DFT results

formula, symmetry, functional, result
BiAsSe, C2/m, rVV10, unit cell volume (12 atoms) 348.2 Å³
Na9TlCl10, Cmmm, r2SCAN+rVV10, unit cell volume (40 atoms) 927.6 Å³
CuB2O4, I-42d, r2SCAN+rVV10, unit cell volume 736.7 Å³; number of formula units Z 12; volume per atom 8.770 Å³
Nb8TaAl3Mo4, Pm-3m, GGA-PBEsol, unit cell volume 265.9 Å³; number of formula units Z 1
Sc4AlInN6, Cm, vdW-DF-cx, unit cell volume (Z = 2) 266.5 Å³; volume per atom 11.11 Å³
rock-salt tantalum carbide, Fm-3m, SevenNet-0 (machine-learned potential), unit cell volume (8 atoms) 90.19 Å³
V4Ru4Pt5, I4/m, r²SCAN, unit cell volume (26 atoms) 367.1 Å³
Ta2WMo, P4mm, SCAN, unit cell volume 65.71 Å³; number of formula units Z 1; volume per atom 16.43 Å³
MgCd2HgSe4, P3m1, DFT-LDA, unit cell volume 214.6 Å³; number of atoms in the cell 8
chromium germanium carbide MAX phase, -, LAK, unit cell volume (Z = 2) 100.1 Å³
NbPt3, I4/mmm, r²SCAN, unit cell volume 125.3 Å³; number of formula units Z 2; volume per atom 15.66 Å³
half-Heusler ScAuSn, F-43m, r2SCANh, unit cell volume (12 atoms) 268.3 Å³; volume per atom 22.36 Å³
cubic Cs2CuSbCl6, -, r²SCAN, unit cell volume 1121 Å³; number of atoms in the cell 40; volume per atom 28.02 Å³
ordered Ba0.8Ca0.2Mg, P4/mmm, r²SCAN, unit cell volume 397.3 Å³; number of atoms in the cell 10; volume per atom 39.73 Å³
Ca2Pd2Ge, Fdd2, GGA-PBEsol, unit cell volume (40 atoms) 838.8 Å³
AgAuPb8, C222, SevenNet-l3i5 (machine-learned potential), unit cell volume 593.4 Å³; number of atoms in the cell 20; volume per atom 29.67 Å³